Crystal, Space group, Theory, Result
Rb3NaCo2Cl8, P-3m1, r²SCAN+U+rVV10, electron effective mass 24.00 m_e
BaGe3Si, I4mm, MS0, heat of formation -0.14 eV/atom
LaBr3(10-10) [P63/m]/BaO2(001) [I4/mmm] heterointerface, -, r²SCAN+rVV10 with HSE06 band edges, VBO (film − the substrate) -1.76 eV; CBO (film − the substrate) -1.21 eV
Sr7Ir4O15, P21, r2SCAN, elastic modulus c11 231 GPa; elastic modulus c12 84.2 GPa; elastic modulus c13 89.8 GPa; elastic modulus c22 186 GPa; elastic modulus c23 82.3 GPa; elastic modulus c33 189 GPa